Calculated properties

La5Mg4In [P4/mmm]
functional: r²SCAN
energy above the ground-state hull: 21 meV per atom
E_coh per atom: 3.12 eV per atom
electronic DOS g(EF): 1.04 per eV per atom
γ_band: 24.6 mJ/(mol K²)
density: 4.78 g/cm3

KTl3Mn2Cl9 [P-3m1]
functional: r²SCAN+U+rVV10
energy above the ground-state hull: 79 meV per atom
electronic DOS g(EF): 0.15 per eV per atom
γ_band: 5.2 mJ/(mol K²)
density: 4.24 g/cm3
formation energy with SOC: -1.375 eV per atom

Ca3Ni4In2 [C2/m]
functional: r²SCAN
energy above the ground-state hull: 72 meV per atom
E_coh per atom: 3.54 eV per atom
electronic DOS g(EF): 0.68 per eV per atom
γ_band: 14.40 mJ/(mol K²)
density: 5.30 g/cm3

TiTa4Mn5 [P4/mmm]
functional: PBEsol+DMFT
Sommerfeld coefficient: 25.89 mJ/(mol K²)

clausthalite (lead monoselenide) (PbSe)
functional: r²SCAN+rVV10
molar heat capacity at constant volume at 50 K: 32.0 J/(mol K)
molar heat capacity at constant volume at 100 K: 43.8 J/(mol K)
molar heat capacity at constant volume at 200 K: 48.2 J/(mol K)
molar heat capacity at constant volume at 298 K: 49.2 J/(mol K)
molar heat capacity at constant volume at 600 K: 49.6 J/(mol K)
molar heat capacity at constant volume at 1000 K: 49.8 J/(mol K)
observed: heat capacity = 50.2 J/(mol K) (cubic, 298 K)

Sr2CaAl2Ge2 [Immm]
functional: r²SCAN
energy above the ground-state hull: 23 meV per atom
E_coh per atom: 3.53 eV per atom
electronic DOS g(EF): 0.27 per eV per atom
γ_band: 4.55 mJ/(mol K²)
density: 3.60 g/cm3

spinel lithium zinc chloride (Li2ZnCl4)
functional: r²SCAN
S_vib(50 K): 20.3 J/(mol K)
S_vib(100 K): 70.7 J/(mol K)
S_vib(200 K): 158.9 J/(mol K)
S_vib(298 K): 221.2 J/(mol K)
S_vib(600 K): 338.1 J/(mol K)
S_vib(1000 K): 426.3 J/(mol K)

FeP3N6 [P43212]
functional: PET-OMat, harmonic, at constant volume, on a structure that the potential relaxed and DFT didn't
harmonic phonon heat capacity at 298 K calculated with a machine-learned potential: 144 J/(mol K)

Cu3CrS4 [I-42m]
functional: r²SCAN
energy above the ground-state hull: 55 meV per atom
E_coh per atom: 3.86 eV per atom
electronic DOS g(EF): 0.45 per eV per atom
γ_band: 8.48 mJ/(mol K²)
density: 4.38 g/cm3

knorringite (Mg3Cr2Si3O12)
functional: r²SCAN+U
S_vib(50 K): 10 J/(mol K)
S_vib(100 K): 54 J/(mol K)
S_vib(200 K): 178 J/(mol K)
S_vib(298 K): 296 J/(mol K)
S_vib(600 K): 572 J/(mol K)
S_vib(1000 K): 806 J/(mol K)

NbPt2 [Immm], +1.6% biaxial strain in the (001) plane
functional: PBEsol+DMFT
Sommerfeld coefficient: 4.452 mJ/(mol K²)

LiSr3SbO6 [R-3c]
functional: r²SCAN
S_vib(50 K): 18 J/(mol K)
S_vib(100 K): 70 J/(mol K)
S_vib(200 K): 175 J/(mol K)
S_vib(298 K): 258 J/(mol K)
S_vib(600 K): 430 J/(mol K)
S_vib(1000 K): 565 J/(mol K)

Ca2Ir3O9 [Im-3]
functional: r²SCAN
energy above the ground-state hull: 65 meV per atom
E_coh per atom: 5.20 eV per atom
electronic DOS g(EF): 0.23 per eV per atom
γ_band: 7.7 mJ/(mol K²)
density: 6.76 g/cm3
formation energy with SOC: -1.575 eV per atom

La2Au3ZnSn4 [P-4m2]
functional: r²SCAN
energy above the ground-state hull: 10 meV per atom
E_coh per atom: 3.89 eV per atom
electronic DOS g(EF): 0.28 per eV per atom
γ_band: 6.6 mJ/(mol K²)
density: 9.69 g/cm3
formation energy with SOC: -0.642 eV per atom

Ba2CuAu4Ga3 [P-4m2]
functional: r²SCAN
energy above the ground-state hull: 44 meV per atom
E_coh per atom: 3.57 eV per atom
electronic DOS g(EF): 0.53 per eV per atom
γ_band: 12.5 mJ/(mol K²)
density: 9.86 g/cm3
formation energy with SOC: -0.563 eV per atom

MnV2S6 [C2/m], freestanding sheet, 1 layer
functional: PBEsol+DMFT
Sommerfeld coefficient: 31.104 mJ/(mol K²)